Na2ZnGeTe4 [I-4] by PBEsol (remark: doubtful: it relaxed to a cell whose proportions differ from the given one's by over 8%) -> hole effective mass (harmonic mean over directions) 0.367 m0
Cd5S2Te3 [Imm2] by r2SCAN -> hole effective mass (harmonic mean over directions) 0.438 m0
C8H6Te2 [P2_1/c], at p = 2 GPa by rVV10 (remark: doubtful) -> hole effective mass (harmonic mean over directions) 0.720 m0
RbKS5 [Cm] by EV93 (remark: doubtful) -> hole effective mass (harmonic mean over directions) 2.964 m0
Ag2GeMoN4 [I-4] by SOGGA (remark: doubtful: the gap is so narrow that the bands may be inverted) -> hole effective mass (harmonic mean over directions) 1.031 m0
NaMgRhH6 [F-43m] by mBEEF -> hole effective mass (harmonic mean over directions) 0.819 m0
NaBaLaBr6 [P3], -1% equibiaxial strain in (0001) by PBEsol (remark: doubtful) -> hole effective mass (harmonic mean over directions) 0.802 m0
SrTaNO2 [Ima2] by vdW-DF2 -> hole effective mass (harmonic mean over directions) 0.485 m0
SiH4 [I-43m], -1.6% biaxial strain in the (111) plane by r²SCAN+D3(BJ) (remark: doubtful) -> hole effective mass (harmonic mean over directions) 1.308 m0
C18H10Cl2O2Se2 [P-1] by rVV10 (remark: doubtful) -> hole effective mass (harmonic mean over directions) 4.808 m0
orthorhombic antiperovskite Sr3SiO, +2.4% equibiaxial strain in (001) by r2SCAN -> hole effective mass (harmonic mean over directions) 0.278 m0, strain energy 8.137 meV per atom, mean in-plane stress σ∥ (positive = tensile) 2.088 GPa
Cs4CuBr3 [Cmmm] by PBEsol (remark: doubtful) -> hole effective mass (harmonic mean over directions) 1.915 m0